{"formula": "Cs2Tl2Al3F13", "sg": "P4/mmm", "xc": "r²SCAN", "computed smallest valence-to-conduction band separation at the same k-point [eV]": 3.62}
{"formula": "MoCo₃B₂", "sg": "P6/mmm, no. 191", "xc": "r²SCAN", "ρ_calc [g cm⁻³]": 8.62, "energy above the convex hull of competing phases [meV/atom]": 218, "E_coh per atom [eV per atom]": 5.44, "Fermi-level density of states [per eV per atom]": 0.68}
{"formula": "Li₂BiFe₃O₈", "sg": "P4₃32, no. 212", "xc": "r²SCAN+U", "formation enthalpy [eV per atom]": -1.65}
{"formula": "titanium monoxide", "sg": "P6₃/mmc, no. 194", "xc": "GFN1-xTB (tight binding)", "density of states within about 0.2 eV of the Fermi energy [states/eV per atom]": 1.654, "mean carrier speed at the Fermi energy [10⁵ m/s]": 1.071}
{"formula": "NaLa₄NiO₈", "sg": "C2/m, no. 12", "case": "double counting: following, kelvin: 600", "xc": "PBEsol+DMFT at 600 K, paramagnetic", "PM-phase electronic gap within DMFT [eV]": 1.4, "DMFT long-time local moment along one axis in the paramagnetic state, maximum over sites [Bohr magnetons]": 1.0, "maximum instantaneous local moment along a single axis (DMFT) [Bohr magnetons]": 1.33}
{"formula": "ZnTaWO₆", "sg": "Cmmm, no. 65", "xc": "r²SCAN", "bulk elastic modulus [GPa]": 228}
{"formula": "ordered Mg₀.₇₅Zn₀.₂₅O", "sg": "P4/mmm, no. 123", "case": "-2.4% biaxial strain in the (001) plane, other dimensions held", "xc": "PBEsol", "E_strained − E_unstrained [meV/atom]": 15.28, "mean in-plane stress σ_∥ (positive = tensile) [GPa]": -10.82}
{"formula": "Heusler Co2FeIn", "sg": "Fm-3m", "xc": "phonons alone in PBEsol, with the spins held in order, at 300 K", "resistivity due to electron-phonon scattering at 300 K [μΩ cm]": 5.53, "electron MFP for e-ph scattering ℓ_e-ph(300 K) [nm]": 24.1}
{"formula": "(001)-oriented cubic sodium thioantimonate surface", "case": "7.1 Å film", "xc": "LDA", "computed band gap [eV]": 2.12}
{"formula": "Re₃B₂C", "sg": "P3m1, no. 156", "xc": "time-dependent LDA", "energy loss at the strongest EEL peak by time-dependent density functional theory [eV]": 28.9}
{"formula": "ordered Ba₀.₅Sr₀.₅HfS₃", "sg": "P-6m2, no. 187", "xc": "SevenNet-l3i5 (machine-learned potential)", "formation enthalpy [eV per atom]": -1.75}
{"formula": "Li2Si3O7", "sg": "Cmc21", "xc": "r²SCAN+rVV10", "remark": "without LO-TO splitting", "highest Γ-point phonon frequency [cm⁻¹]": 1240}
{"formula": "HfPt₄", "sg": "P4/mmm, no. 123", "xc": "r²SCAN", "computed band gap [eV]": 0.00}
{"formula": "Ac2AgO4", "sg": "I4/mmm", "case": "double counting: following, kelvin: 600", "xc": "PBEsol+DMFT at 600 K", "magnetic-ion contribution to the states at the poorer edge of the DMFT gap (0 if there is no gap or a wide band sets it) [%]": 0.0}
{"formula": "Rb₂BeSiO₄", "sg": "C2, no. 5", "xc": "r²SCAN", "magnetic moment [μB/atom]": 0.00}
{"formula": "NaHfZr₂N₄", "sg": "Cmmm, no. 65", "xc": "a learned potential, at 300 K with vibrations, on a structure that the potential relaxed and DFT didn't", "mean atomic volume at T = 300 K from a machine-learned force field with lattice vibrations [Å3/atom]": 12.04}
{"formula": "MoNiSi", "sg": "F-43m, no. 216", "xc": "RPBE", "density of states within about 0.4 eV of the Fermi energy [states/eV per atom]": 1.029, "spin polarization near E_F [%]": 16.96, "maximum spin magnetic moment on a single atom [Bohr magnetons]": 0.990}
{"formula": "AuPd₂In", "sg": "P3m1, no. 156", "xc": "PBEsol", "min. optical phonon freq. at Γ (imag. as negative) [cm⁻¹]": 49.41, "ρ_ab (phonon-limited, 300 K) [μΩ cm]": 10.74, "c-axis resistivity due to electron-phonon scattering at 300 K [μΩ cm]": 13.47, "λ_ep": 0.321, "electron mean free path (EMFP) at 300 K [nm]": 10.47}
{"formula": "K₃SrNiGe", "sg": "P4/nmm, no. 129", "xc": "r²SCAN", "volume per atom [Å3/atom]": 46.5}
{"formula": "AuAlSe₂", "sg": "I-42d, no. 122", "xc": "r²SCAN", "formation enthalpy [eV per atom]": -0.56}
{"formula": "Rb₂AgTaS₄", "sg": "Fddd, no. 70", "xc": "r²SCAN+rVV10", "ρ_calc [g cm⁻³]": 4.21, "energy above the convex hull of competing phases [meV/atom]": -10, "E_coh per atom [eV per atom]": 4.39}
{"formula": "Hf₂AgCd", "sg": "P4/nmm, no. 129", "xc": "r²SCAN", "shear elastic modulus [GPa]": 51, "Young's modulus [GPa]": 132}
{"formula": "ordered Ga₀.₅Al₀.₅N", "sg": "R-3m, no. 166", "case": "+1.6% uniaxial strain along [0001]", "xc": "PBEsol", "bulk elastic modulus [GPa]": 236}
{"formula": "ZrInN₂", "sg": "P4/mmm, no. 123", "xc": "LDA", "volume per atom [Å3/atom]": 12.3}
{"formula": "Ga₂AlN₃", "sg": "P3m1, no. 156", "xc": "PBEsol on HSE06 bands + SOC", "orientation-averaged electron mobility at 300 K [cm² V⁻¹ s⁻¹]": 1325, "electron mobility perpendicular to the c axis at 300 K [cm² V⁻¹ s⁻¹]": 1323, "electron mobility μ_e in the c direction at 300 K [cm² V⁻¹ s⁻¹]": 1328, "average electron mobility in the strained plane at 300 K [cm² V⁻¹ s⁻¹]": 1323, "300 K electron mobility, perpendicular to the plane of strain [cm² V⁻¹ s⁻¹]": 1328, "one-third of the trace of the hole mobility tensor at 300 K [cm² V⁻¹ s⁻¹]": 58.61}
{"formula": "PaGe₃", "sg": "Pm-3m, no. 221", "xc": "PBEsol, quasi-harmonic to first order", "α_L (directional mean, 300 K, PBEsol) [ppm/K]": 11.3, "linear thermal expansivity α averaged from 300 K to 1000 K using the PBEsol functional [ppm/K]": 11.8, "mode-averaged Grüneisen parameter at 300 K calculated with the PBEsol functional": 1.81, "isochoric thermal pressure coefficient at 300 K calculated with the PBEsol functional [MPa/K]": 3.92}
{"formula": "Hf₂TiC₃", "sg": "Immm, no. 71", "xc": "PBEsol", "density of states within about 0.2 eV of the Fermi energy [states/eV per atom]": 0.147, "G_VRH [GPa]": 185.2, "VRH Young's modulus [GPa]": 447.2, "polycrystalline Poisson's ratio ν (Hill average)": 0.207, "longitudinal acoustic velocity (polycrystalline average) [km/s]": 6.875, "transverse elastic wave velocity in the polycrystal [km/s]": 4.178}
{"formula": "LiCo₃Rh₄", "sg": "Im-3m, no. 229", "case": "double counting: fixed, kelvin: 600", "xc": "PBEsol+DMFT at 600 K with a fixed double counting, paramagnetic", "band gap of the paramagnetic state from DMFT [eV]": 0.0, "DMFT mass enhancement": 3.5, "DMFT-calculated electronic heat capacity coefficient per f.u. [mJ/(mol K²)]": 215.5, "DMFT long-time local moment along one axis in the paramagnetic state, maximum over sites [Bohr magnetons]": 1.5, "maximum instantaneous local moment along a single axis (DMFT) [Bohr magnetons]": 1.89}
{"formula": "L12 trinickel silicide", "case": "+1.6% uniaxial strain along [111], other dimensions held", "xc": "GFN1-xTB (tight binding)", "min. optical phonon freq. at Γ (imag. as negative) [cm⁻¹]": -79.59}
{"formula": "Ir₃Be₄", "sg": "R-3, no. 148", "xc": "r²SCAN", "ρ_calc [g cm⁻³]": 13.83, "energy above the convex hull of competing phases [meV/atom]": 26, "E_coh per atom [eV per atom]": 5.79, "Fermi-level density of states [per eV per atom]": 0.23}
{"formula": "K₂ZrWN₄", "sg": "I-4, no. 82", "xc": "r²SCAN", "volume per atom [Å3/atom]": 18.6}
{"formula": "Na(ClO₄)Ne₄", "sg": "F-43m, no. 216", "xc": "PBE0", "volume per atom [Å3/atom]": 16.5}